First-principles data

Compound & Space group & Theory & Remark & Result \\
\hline
RbCu₂VS₄ & Ama2, orthorhombic & r2SCAN with spin–orbit coupling & The undoped crystal's own electrons and holes change the coefficient by 10 μV/K or more up to 10¹⁸ per cm³ at 900 K, and the second set's often at heavier doping and lower temperature too. Those values hang on the gap, and on giving electrons and holes the same relaxation time. r2SCAN usually makes a gap too narrow & undoped carriers of each sign (600 K) 3.8e+15 per cm³; undoped carriers of each sign (900 K) 4.6e+17 per cm³ \\
MoB2O6 & C2 & r²SCAN & - & quadrupole coupling size (B) 1.35 MHz; highest NQR line (B) 0.711 MHz \\
GeSbSe & P3̄m1, trigonal & rev-vdW-DF2 & - & volume 26.7 Å³/atom \\
Sn4P3 & R-3m & r²SCAN & - & interband ε2 (3 eV) 19; interband ε2 (5 eV) 6.3 \\